DFT results

Sr₂ZrTiO₆ in I4/m, no. 87; rigid-ion Morse (force field); cell volume: 262.0 Å³; number of formula units Z: 2
BaBOF₃ in Cc, no. 9; DFT-r2SCAN; unit cell volume (Z = 8): 610.1 Å³
Ba₄Hf₃TiO₁₂ in Im3̄m, no. 229; DFT-r2SCAN; unit-cell volume: 564.4 Å³; number of formula units Z: 2
Pt; TM; cell volume (4 atoms): 60.22 Å³
PrFe4P12 in Im-3; RPBE; cell volume V: 487.2 Å³; number of atoms in the cell: 34
KSrNb₂O₆ in P4/mmm, no. 123; DFT-r2SCAN; volume of the conventional unit cell (10 atoms): 129.4 Å³; volume per atom: 12.94 Å³
Cs₂TiBr₆ in Fm3̄m, no. 225; DFT-PBEsol; unit cell volume (Z = 4): 1197 Å³
Al₄N₂PAs in Cm, no. 8; DFT-HSE06; unit cell volume: 247.0 Å³; number of atoms in the cell: 16